formula	space group	case	theory	remark	E$_{surf}$ [J/m2]	measured
calcium zirconate (CaZrO$_{3}$)	#148	(0001) slab, Ca termination above 3 O	DFT-r2SCAN	-	0.99	-
PF3·2HF	P1	(1-10) surface, another cut	r²SCAN+rVV10	-	0.11	-
MoAl$_{2}$ intermetallic	#180	(0001) slab	DFT-r2SCAN	-	1.87	-
Sc$_{8}$Sb$_{4}$Te$_{3}$	#12	(001) slab	DFT-r2SCAN	-	0.48	-
CsCl-type terbium bismuthide	-	(210) slab	r²SCAN+rVV10	perhaps lowered by a distortion	0.71	-
Hf3TiAs4	P3m1	(11-20) surface, 3.7 Å film	DFT-r2SCAN	doubtful	1.04	-
W2MoMn3B4	Amm2	(013) surface	DFT-r2SCAN	-	3.04	-
barium holmium telluride BaHo$_{2}$Te$_{4}$	#62	(100) slab	r²SCAN+rVV10	-	0.55	-
CaGa$_{3}$Al intermetallic	#107	(100) slab, 6.5-Å-thick slab	LDA+SOC	doubtful: it includes the strain energy of another functional's geometry	0.92	-
Mn$_{3}$Ni$_{5}$ intermetallic	#65	(010) slab	r²SCAN+rVV10	-	2.64	-
BeCs$_{2}$GeTe$_{4}$	#15	(11$\bar{1}$) slab	r²SCAN+rVV10	-	0.27	-
hafnium platinum germanide Hf$_{2}$PtGe$_{2}$	#12	(010) slab, 8.1-Å-thick slab	r²SCAN+SOC	doubtful: it includes the strain energy of another functional's geometry	1.92	-
W2AlB2	Cmmm	(041) surface	DFT-r2SCAN	-	2.44	-
Pt$_{2}$AuSn$_{4}$ intermetallic	#166	(10$\bar{1}$1) slab, 11.3-Å-thick slab	r²SCAN+rVV10+SOC	doubtful: it includes the strain energy of another functional's geometry	0.90	-
Ca4Ga6O12(O2)	Cmc21	(112) surface	DFT-r2SCAN	perhaps lowered by a distortion	1.20	-
cesium thallium gallium antimonide Cs$_{6}$TlGaSb$_{4}$	#2	(001) slab	DFT-r2SCAN	-	0.12	-
rubidium gold sulfide RbAuS	#63	(130) slab	r²SCAN+rVV10	-	0.40	-
LiZrIn6	P4/mmm	(201) surface	DFT-r2SCAN	-	0.59	-
PrCuSn$_{2}$ intermetallic	#63	(001) slab, PrCuSn$_{2}$ termination above PrCuSn$_{2}$	DFT-r2SCAN	-	0.66	-
AlCu$_{2}$BSe$_{4}$	#82	(103) slab	r²SCAN+rVV10	-	0.69	-
barium tungsten oxide Ba$_{2}$WO$_{5}$	#62	(101) slab	DFT-r2SCAN	-	0.51	-
barium palladium antimonide BaPd$_{5}$Sb$_{4}$	#82	(130) slab	DFT-r2SCAN	perhaps lowered by a distortion	0.59	-
Au5Zn2	C2/c	(110) surface, 9.1 Å film	PET-OMAD-S (machine-learned potential)	-	1.02	-
TaOI$_{2}$Cl	#12	(201) slab	r²SCAN+rVV10	-	0.17	-
ScMgIn	P63/mmc	(10-12) surface	DFT-r2SCAN	-	1.14	-
Er3Cu3Sb4	I-43d	(111) surface	DFT-r2SCAN	may be polar	1.17	-
NiCu$_{3}$ intermetallic	#166	(11$\bar{2}$0) slab, 5.0-Å-thick slab	EAM (force field)	-	2.45	-
iron mononitride (FeN)	#136	(110) slab	DFT-r2SCAN	-	1.98	-
gallium arsenide (GaAs)	#136	(100) slab, 17.3-Å-thick slab	r²SCAN+D3(BJ)	-	0.59	GaAs (zinc-blende, F-43m): surface energy = 0.86 J/m² ((110) face)
zirconium germanide Zr$_{5}$Ge$_{4}$	#193	(11$\bar{2}$1) slab	DFT-r2SCAN	-	1.78	-
TaHf$_{2}$C$_{2}$N	#156	(11$\bar{2}$0) slab, 9.6-Å-thick slab	r²SCAN+SOC	doubtful: it includes the strain energy of another functional's geometry	3.31	-
rhodium zinc germanide Rh$_{2}$ZnGe	#225	(110) slab, 8.4-Å-thick slab	r²SCAN+D3(BJ)-ATM	-	1.52	-